compound & space group & case & method & remark & result \\
\hline
Co1 Fe1 Nb2 Zr2 & P42$_{1}$2 & - & PBEsol+SOC & - & density of states within about 0.4 eV of the Fermi level 1.225 states/eV per atom \\
orthorhombic W$_{2}$C & - & - & PBEsol & - & density of states within about 0.4 eV of the Fermi level 0.482 states/eV per atom \\
Ti2Mg & C2/m & - & AM05 & doubtful: the average over energy may be far from the value at the Fermi level itself, and can even change the other way & density of states within about 0.4 eV of the Fermi level 0.753 states/eV per atom \\
Ni6In2N & Fm-3m & - & r2SCAN & doubtful: the average over energy may be far from the value at the Fermi level itself, and can even change the other way & density of states within about 0.4 eV of the Fermi level 0.579 states/eV per atom \\
Ag2 S6 Sb1 V3 & P31m & $\mathrm{P_{S}}$ center (3-fold site), 1 in 18 & LDA & - & density of states within about 0.4 eV of the Fermi level 0.576 states/eV per atom \\
Si8 Ta2 Ti3 Zr3 & Pm & - & r2SCAN & - & density of states within about 0.4 eV of the Fermi level 0.453 states/eV per atom \\
C5 Nb1 Si3 Ta1 & P3m1 & $\mathrm{N_{C}}$ center (site 3 of 5), 20% N & LDA & - & density of states within about 0.4 eV of the Fermi level 0.312 states/eV per atom \\
A15 Mo3Si & Pm-3n & Mn substituting for Si, 1 in 8 & r2SCAN & - & density of states within about 0.4 eV of the Fermi level 0.478 states/eV per atom; spin polarisation near the Fermi level -1.27 %; net spin moment of the cell 3.774 μB; largest spin moment on one atom 3.492 μB \\